Within SevenNet-l3i5 (machine-learned potential), Al$_4$Pt$_2$GaGe [P$\bar{6}$m2, hexagonal] (remark: without LO-TO splitting) is found to have a highest optical phonon frequency at Γ of 391 cm⁻¹.
H$_\text{i}$–Ga$_\text{Al}$ in alpha-Al$_2$O$_3$ [R$\bar{3}$c, rhombohedral] was studied in r2SCAN (remark: some electrons of Ga_Al–H_i(-2) may be the host's own; Ga_Al–H_i(-3) has rearranged away from the named sites; some electrons of Ga_Al–H_i(-3) may be the host's own), where its transition level ε(-2/-3) measured from the VBM equals 7.24 eV.